Calculated properties

* francium copper bromide Fr4CuBr3 (space group Cmmm): optB88-vdW conventional cell volume 800.6 Å³, number of atoms in the cell 16
* TaFe3 (space group Fm-3m): r²SCAN volume of the conventional unit cell (16 atoms) 207.0 Å³, volume per atom 12.94 Å³
* TiHfCN (space group P4mm): HSEsol+SOC unit cell volume 85.91 Å³, number of atoms in the cell 8
* Ba-Ca-Sn compound BaCa3Sn8 (space group R32): PBEsol unit cell volume (hexagonal axes) 1171 Å³, number of atoms in the cell 36
* zinc-blende CdS (space group F-43m): Stillinger-Weber (force field) unit cell volume 198.7 Å³, number of atoms in the cell 8
* PbSiO4 (space group P2221): vdW-DF3-opt1 (remark: doubtful: it relaxed to a cell whose proportions differ from the given one's by over 8%) volume of the unit cell 199.9 Å³, number of formula units Z 2
* MgYZnGe2 (space group P3m1): MACE-MPA-0 (machine-learned potential) cell volume 110.8 Å³, number of atoms in the cell 5, volume per atom 22.17 Å³
* PBr3 (space group P63): rev-vdW-DF2 unit cell volume 258.2 Å³, number of formula units Z 2
* strontium calcium phosphide SrCa2P2 (space group P-3m1): r²SCAN unit cell volume 143.2 Å³, number of formula units Z 1, volume per atom 28.64 Å³
* delta-NbN: CHGNet 0.3.0 (machine-learned potential) (remark: doubtful: the cell's symmetry or starting geometry may have kept it from a lower structure) cell volume V (Z = 4) 88.18 Å³
* MoW3Se2Te6 (space group Pmm2): rev-vdW-DF2 volume of the conventional unit cell (12 atoms) 291.4 Å³
* gallium aluminum arsenide Ga3AlAs4 (space group P-4m2): PBEsol+D3 unit cell volume 182.6 Å³, number of formula units Z 1